| formula | space group | case | theory | remark | result |
|---|---|---|---|---|---|
| TeSO4 | Cc | - | DFT-r2SCAN | - | effective e33 along the optimum direction 4.16 C/m²; highest longitudinal piezoelectric charge constant d 103 pC/N; maximum shear piezoelectric coefficient d 178 pC/N; magnitude of the hydrostatic piezoelectric coefficient dh 51.8 pC/N; piezoelectric voltage constant g33 maximized over crystal orientation 290 mV m/N; square of the maximum thickness-mode electromechanical coupling factor 48.7 % |
| TlMgGaO4 | R3m | - | DFT-r2SCAN | - | mh* (ab plane) 2.5 m0; hole effective mass along [001] 12 m0 |
| cubic perovskite BaRuO3 | Pm-3m | - | DFT-r2SCAN | may be too low, without LO-TO splitting | ω_max 613 cm^-1 |
| Ca3NiPd8 | No. 166 | - | DFT-r2SCAN | - | log-log slope of magnetic moment versus volume 1.36; bulk modulus 113 GPa |
| GeRuO4 | No. 65 | temperature: 300, mass of: O, mass: 8.0 | Boltzmann equation in r²SCAN, with O's mass set to 8 | - | mean relative phonon linewidth at 300 K (BTE, r2SCAN, one element's mass changed) 0.62 %; relative coherence contribution to the lattice thermal conductivity at 300 K (BTE, r2SCAN, one element's mass changed) 0.20 %; four-phonon contribution to the total scattering rate of heat-carrying phonons at 300 K with one element's mass modified (BTE, r2SCAN) 2.8 %; mean free path Λ50 at which the normalized cumulative κ_lat reaches 0.5 (r²SCAN BTE, one element's mass modified, T = 300 K) 121.4 nm |
| Ti4In2ON | No. 164 | (10-10)-oriented surface | RPBE | - | non-dissociative H2O adsorption energy with the RPBE functional -0.48 eV |
| P-3m1 Ho2O2Se(0001) on P63/mmc WSe2(0001) | - | - | r²SCAN+rVV10 | - | work of separation 0.374 J/m^2; smallest cross-interface atomic separation 3.19 angstrom; interface dipole 0.138 eV |
| Sr4Nb2O9 | No. 176 | tungsten substituting for niobium (W_{Nb}) | DFT-HSE06 | - | E(+/0) - E_VBM 3.99 eV; E_CBM - E(+/0) 1.43 eV; E(0/−) - E_VBM 4.34 eV; E_CBM - E(0/−) 1.08 eV |
| tetragonal AgAlSe2(101)/tetragonal InGaAs2(100) [zincblende (110)] heterostructure | - | - | r²SCAN+rVV10 with HSE06 band edges | - | valence band step from InGaAs2 to AgAlSe2 -0.93 eV; conduction band step from InGaAs2 to AgAlSe2 0.82 eV |
| RbPbCuS2 | No. 13 | - | r²SCAN+rVV10 | - | ΔEf -0.7 eV/atom |
| Tc5CoIr2 | Amm2 | - | DFT-r2SCAN | - | average volume per atom 14 Å³ per atom |
| YbIr | Pm-3m | (110) surface, 6.9 Å film | DFT-PBEsol | - | surface formation energy 1.6 J/m^2 |
| LaWBO6 | No. 4 | hole carriers | HSE06 + SOC | - | thermopower S with 1e+18 carriers/cm³ at 300 K 728 μV/K; thermopower S with 1e+19 carriers/cm³ at 300 K 530 μV/K; thermopower S with 1e+20 carriers/cm³ at 300 K 335 μV/K; thermopower S with 1e+21 carriers/cm³ at 300 K 159 μV/K |
| PtAgAu2 | No. 65 | - | DFT-r2SCAN | - | ε1 at 633 nm -8.4; imaginary part of the dielectric constant at a wavelength of 633 nm 16 |
| OsTc7N4 | No. 194 | - | DFT-r2SCAN | - | bulk modulus K 374 GPa |
| Mg2In2Se4S | No. 164 | at a temperature of 300 K | r²SCAN+rVV10 | - | frequency ω at which the normalized cumulative κL reaches 50% 46 cm^-1; frequency ω at which the normalized cumulative κL reaches 90% 79 cm^-1 |